{"compound": "Ba-Pd-Pt-Au compound Ba2PdPtAu6", "space_group": "No. 12", "method": "r²SCAN", "convex hull distance ΔE_hull [meV atom⁻¹]": 36, "cohesive energy Ec [eV/atom]": 3.99, "density of states at the Fermi energy [per eV per atom]": 0.25, "unrenormalized Sommerfeld coefficient γ0 [mJ/(mol K²)]": 5.9, "ρ_calc [g/cm^3]": 11.94, "formation energy per atom including spin-orbit coupling [eV/atom]": -0.548}